First-principles data

compound & space group & theory & remark & result \\
\hline
Ca2CoPt3 & R-3m & HSE06 & not the ground state & lowest optical phonon frequency at Γ (imaginary shown as negative) 65.07 cm-1 \\
MgYAu2 & Amm2 & OFR2 & - & calculated VBM–CBM gap 0.00 eV \\
RbYS2 (11-20) on a Bi2O2Se (101) substrate & - & r2SCAN+rVV10 & - & interface separation energy 0.723 J m-2; shortest film–substrate distance 2.23 Å; interfacial dipole 0.444 eV \\
In2Sn7 & P-31m & r2SCAN & - & formation energy per atom 0.18 eV per atom \\